## Sn2GeSi in P3m1
PET-OMAD-S (machine-learned potential) results
volume of the unit cell: 110.2 Å³
number of atoms in the cell: 4
volume per atom: 27.55 Å³

## Ba3LaS4 in #13
r2SCAN+rVV10 results
cell volume: 484.6 Å³
number of atoms in the cell: 16

## Sn2Ge5C in P3m1
DFT (PBEsol) results
unit cell volume (Z = 1): 181.9 Å³

## Na6CoF8 in #225
HSE06 hybrid DFT results
unit-cell volume (60 atoms): 793.8 Å³

## stishovite (SiO2) in P42/mnm
AM05 results
cell volume V: 47.42 Å³
number of formula units Z: 2

## CaPd5AlGa in #107
MS0 results
unit cell volume (16 atoms): 249.8 Å³

## ZrHf2Al4 in #139
r2SCAN meta-GGA results
conventional cell volume (14 atoms): 264.5 Å³

## FrAs2 in #12
r2SCAN+rVV10 results
cell volume: 415.4 Å³
number of atoms in the cell: 12

## RbBiSTe in #160
MACE-MPA-0 (machine-learned potential) results
volume of the conventional unit cell (hexagonal axes, Z = 3): 414.2 Å³

## ErIr3B2 in #191
r2SCAN meta-GGA results
conventional cell volume: 79.44 Å³
number of atoms in the cell: 6
volume per atom: 13.24 Å³

## KNaBeCl4 in #11
r2SCAN+rVV10 results
volume of the unit cell (14 atoms): 326.9 Å³

## HfSeS2 in #11
HSE06+D3 results
unit cell volume: 166.2 Å³
number of formula units Z: 2

## MgGeN2 (magnesium germanium nitride) in #156
WC results
volume of the unit cell: 48.13 Å³
number of formula units Z: 1

## CdSn3O4 in P4mm
PBE+D3(BJ) results
unit cell volume: 141.1 Å³
number of formula units Z: 1

## IrPt2NiSi2 in R-3m
PET-MAD-S 1.6 (machine-learned potential) results
unit-cell volume (hexagonal axes): 268.2 Å³
number of atoms in the cell: 18

## Mg3Pt3Au2B in #12
r2SCAN meta-GGA results
unit-cell volume: 565.2 Å³
number of formula units Z: 4